DFT results

r2SCAN+U gives copper manganese chromium oxide (CuMnCr$_{2}$O$_{6}$) (space group R3) a fractional change in magnetic moment per fractional change in volume of 0.46.
HISS+SOC predicts that Ag$_{2}$Ba$_{2}$SeTeBr$_{2}$ (space group P4mm) has a theoretical electronic band gap of 2.3 eV.
r2SCAN+rVV10 gives GaBaSbS$_{4}$ (space group P2$_{1}$/m) an unsigned quadrupole coupling constant (QCC) of Ga of 20.1 MHz, a position of the highest-frequency peak in the gallium NQR spectrum of 10.1 MHz, a V$_{zz}$ at the Sb nucleus of -22.3 ×10²¹ V/m², an asymmetry parameter η of the Sb EFG tensor of 0.31, an unsigned quadrupole coupling constant (QCC) of Sb of 293 MHz and a position of the highest-frequency peak in the antimony NQR spectrum of 86.2 MHz.
r2SCAN+rVV10 gives barium iron selenide (BaFe$_{2}$Se$_{3}$) (space group Pm) a phonon contribution to the Helmholtz free energy (T = 50 K) of 26 meV atom⁻¹, a phonon contribution to the Helmholtz free energy (T = 100 K) of 19 meV atom⁻¹, a phonon contribution to the Helmholtz free energy (T = 200 K) of -5 meV atom⁻¹, a phonon contribution to the Helmholtz free energy (T = 298 K) of -41 meV atom⁻¹, a phonon contribution to the Helmholtz free energy (T = 600 K) of -194 meV atom⁻¹ and a phonon contribution to the Helmholtz free energy (T = 1000 K) of -457 meV atom⁻¹.